{"formula": "Y(CO3)2", "sg": "I-42d", "xc": "r2SCAN", "unit cell volume [Å³]": 415.4, "number of atoms in the cell": 36, "volume per atom [Å³]": 11.54}
{"formula": "SbTaO4", "sg": "Cmmm", "xc": "MACE-MPA-0+D3(BJ) (machine-learned potential)", "unit cell volume (12 atoms) [Å³]": 166.1}
{"formula": "InSnPS6", "sg": "R3", "xc": "MACE-MPA-0 (machine-learned potential)", "unit cell volume (hexagonal axes, 27 atoms) [Å³]": 574.2}
{"formula": "Ti3Pd5", "sg": "P4/mmm", "xc": "MACE-MPA-0 (machine-learned potential)", "unit cell volume (8 atoms) [Å³]": 126.8, "volume per atom [Å³]": 15.85}
{"formula": "TaAl2B6", "sg": "R-3m", "xc": "PBE", "unit cell volume (hexagonal axes) [Å³]": 239.2, "number of atoms in the cell": 27}
{"formula": "RhCu3", "sg": "Cmme", "xc": "vdW-DF", "unit cell volume [Å³]": 215.7, "number of atoms in the cell": 16}
{"formula": "IrAl7", "sg": "Cmmm", "xc": "r2SCAN", "unit cell volume (16 atoms) [Å³]": 239.5, "volume per atom [Å³]": 14.97}
{"formula": "NaCuFe2S4", "sg": "P-1", "xc": "r2SCAN", "unit cell volume [Å³]": 316.0, "number of atoms in the cell": 16}
{"formula": "Ti2Si", "sg": "P4/nmm", "xc": "MS1", "unit cell volume (Z = 2) [Å³]": 94.92}
{"formula": "In2AlNP2", "sg": "P3m1", "xc": "r2SCAN", "unit cell volume (Z = 1) [Å³]": 122.5}
{"formula": "Ag3TaS3Te", "sg": "R3m", "xc": "PET-MAD-S 1.6 (machine-learned potential)", "unit cell volume (hexagonal axes) [Å³]": 702.4, "number of formula units Z": 3, "volume per atom [Å³]": 29.27}
{"formula": "MgScCuAg3", "sg": "R3m", "xc": "r2SCAN+D3(BJ)-ATM+SOC", "unit cell volume (hexagonal axes, 18 atoms) [Å³]": 318.8}